Q: What does r2SCAN+rVV10 give for amorphous Ge$_{26}$Se$_{56}$Te$_{18}$ (remark: a learned potential made the glass)?
A: The vibrational entropy at 300 K is 5.06 k_B per atom and the zero-point energy is 26.3 meV/atom.

Q: What does r2SCAN+rVV10 give for amorphous Sb$_{48}$Te$_{52}$ (remark: a learned potential made the glass)?
A: The vibrational entropy at 300 K is 6.09 k_B per atom and the zero-point energy is 16.8 meV/atom.